{"compound": "orthorhombic NaCaMnO₄", "space_group": "Cmcm", "method": "r²SCAN+U", "net magnetic moment [μB/formula unit]": 0.00}
{"compound": "tetragonal Mn₂PdF₆", "space_group": "P4₂/mnm", "method": "r²SCAN+U", "net magnetic moment [μB/formula unit]": 0.00}
{"compound": "orthorhombic Ba₃LaCrTc₃O₁₂", "space_group": "Pmm2", "method": "r²SCAN+U", "net magnetic moment [μB/formula unit]": 0.00}
{"compound": "Ba2ZrSnO6", "space_group": "Fm-3m", "method": "HSE06", "net magnetic moment [μB/formula unit]": 0.00}
{"compound": "monoclinic potassium metaperiodate", "space_group": "P2/c", "method": "r²SCAN", "net magnetic moment [μB/formula unit]": 0.00}
{"compound": "RuCo2NiSi2", "space_group": "P3m1", "method": "HSE03", "remark": "another spin order may be lower", "net magnetic moment [μB/formula unit]": 3.82}
{"compound": "Heusler CrFe₂Ga", "space_group": "Fm-3m", "method": "AM05", "net magnetic moment [μB/formula unit]": 1.01}
{"compound": "orthorhombic LiMnF₅", "space_group": "Pmmn", "method": "r²SCAN+U", "net magnetic moment [μB/formula unit]": 0.00}
{"compound": "hexagonal MnAs₂O₆", "space_group": "P6₃/mcm", "method": "r²SCAN+U", "net magnetic moment [μB/formula unit]": 0.00}
{"compound": "tetragonal Sr₃ZrRuO₇", "space_group": "I4mm", "method": "r²SCAN+D3(BJ)", "remark": "another spin order may be lower", "net magnetic moment [μB/formula unit]": 2.10}
{"compound": "tetragonal MoFe₂ScN", "space_group": "P4/mmm", "method": "LDA", "remark": "not the ground state", "net magnetic moment [μB/formula unit]": 3.79}
{"compound": "triclinic BaMg₃TiN₄", "space_group": "P-1", "method": "r²SCAN", "net magnetic moment [μB/formula unit]": 0.00}